First-principles data

the K0.5Ag0.5Ta0.5Nb0.5O3–SrTi0.25Hf0.75O3 heterointerface, strained to K0.5Ag0.5Ta0.5Nb0.5O3 (001) was studied in a dielectric-dependent hybrid with spin–orbit coupling (remark: this method failed a lab check: barrier for electrons), where its electron barrier from the first layer into the second equals 1.49 eV. Within HSE06 with spin–orbit coupling, the Al0.625In0.375As–AlSb0.4375As0.5625 heterointerface, strained to InP (001) is found to have an electron barrier from the first layer into the second of 0.165 eV, a hole barrier from the first layer into the second of -0.223 eV, a calculated first layer's gap of 1.611 eV and a calculated second layer's gap of 1.553 eV. the Ga0.9375Al0.0625Sb–In0.25Al0.75As0.3125Sb0.6875 heterointerface, strained to GaSb (001) was studied in HSE06 with spin–orbit coupling, where its electron barrier from the first layer into the second equals 0.344 eV, its hole barrier from the first layer into the second equals 0.434 eV, its calculated first layer's gap equals 0.640 eV and its calculated second layer's gap equals 1.419 eV. Within HSE06 with spin–orbit coupling, the Hg0.3125Mg0.6875Se0.6875Te0.3125–In0.3125Al0.6875As0.3125Sb0.6875 heterointerface, strained to GaSb (110) (remark: this method failed a lab check: barrier for electrons) is found to have an electron barrier from the first layer into the second of 0.800 eV. the β-Ga1.75In0.25O3–β-Ga1.75Al0.25O3 heterointerface, strained to β-Ga1.75In0.25O3 (001) was studied in a dielectric-dependent hybrid with spin–orbit coupling, where its electron barrier from the first layer into the second equals 0.282 eV, its calculated first layer's gap equals 4.739 eV and its calculated second layer's gap equals 4.956 eV. the Hg0.6875Zn0.1875Cd0.125Te–Hg0.375Cd0.625Se0.5625Te0.4375 heterointerface, strained to CdTe (001) was studied in HSE06 with spin–orbit coupling, where its electron barrier from the first layer into the second equals -0.0438 eV, its hole barrier from the first layer into the second equals 0.301 eV, its calculated first layer's gap equals 0.159 eV and its calculated second layer's gap equals 0.416 eV. the SrSnO3–LaLuO3 heterointerface, strained to BaSnO3 (001) was studied in a dielectric-dependent hybrid with spin–orbit coupling (remark: this method failed a lab check: barrier for electrons), where its electron barrier from the first layer into the second equals 3.533 eV. the BaTi0.5Hf0.5O3–SrSnO3 heterointerface, strained to KNbO3 (001) was studied in a dielectric-dependent hybrid with spin–orbit coupling (remark: this method failed a lab check: barrier for electrons), where its electron barrier from the first layer into the second equals -0.345 eV. Within HSE06 with spin–orbit coupling, the In0.125Ga0.875As0.1875P0.8125–Ga0.1875Al0.8125P heterointerface, strained to Ga0.1875Al0.8125P (001) is found to have an electron barrier from the first layer into the second of -0.437 eV, a hole barrier from the first layer into the second of 0.710 eV, a calculated first layer's gap of 1.972 eV and a calculated second layer's gap of 2.245 eV. the GaAs–Al0.3125Ga0.6875As0.75P0.25 heterointerface, strained to GaAs (110) was studied in HSE06 with spin–orbit coupling, where its electron barrier from the first layer into the second equals 0.308 eV, its hole barrier from the first layer into the second equals 0.264 eV, its calculated first layer's gap equals 1.30 eV and its calculated second layer's gap equals 1.88 eV. the Cd0.8125Zn0.1875Se–Cd0.5Mg0.5S0.625Se0.375 heterointerface, strained to Zn0.125Cd0.875Se (001) was studied in HSE06 with spin–orbit coupling, where its electron barrier from the first layer into the second equals 0.566 eV, its hole barrier from the first layer into the second equals 0.536 eV, its calculated first layer's gap equals 1.48 eV and its calculated second layer's gap equals 2.58 eV. the MgSe0.3125S0.6875–Cd0.8125Hg0.1875S heterointerface, strained to ZnSe (110) was studied in HSE06 with spin–orbit coupling, where its electron barrier from the first layer into the second equals -1.482 eV, its hole barrier from the first layer into the second equals -0.857 eV, its calculated first layer's gap equals 3.992 eV and its calculated second layer's gap equals 1.653 eV. the β-Ga1.5Al0.5O3–β-Ga1.25Al0.75O3 heterointerface, strained to β-Ga2O3 (−201) was studied in a dielectric-dependent hybrid with spin–orbit coupling, where its electron barrier from the first layer into the second equals 0.236 eV, its calculated first layer's gap equals 5.41 eV and its calculated second layer's gap equals 5.73 eV. the Cd0.6875Zn0.3125Te–CdTe0.625Se0.375 heterointerface, strained to CdTe (001) was studied in HSE06 with spin–orbit coupling, where its electron barrier from the first layer into the second equals -0.385 eV, its hole barrier from the first layer into the second equals 0.158 eV, its calculated first layer's gap equals 1.288 eV and its calculated second layer's gap equals 1.061 eV. Within a dielectric-dependent hybrid with spin–orbit coupling, the Bi0.5Y0.5LuO3–BaSn0.25Hf0.75O3 heterointerface, strained to BaSnO3 (001) (remark: this method failed a lab check: barrier for electrons) is found to have an electron barrier from the first layer into the second of 0.419 eV. the KNbO3–Sr0.5Ba0.5HfO3 heterointerface, strained to BaSn0.5Ti0.5O3 (001) was studied in a dielectric-dependent hybrid with spin–orbit coupling (remark: this method failed a lab check: barrier for electrons), where its electron barrier from the first layer into the second equals 2.682 eV.